Compound, Space group, Method, Bulk elastic modulus [GPa]
Ti2B, Fm-3m, r²SCAN, 137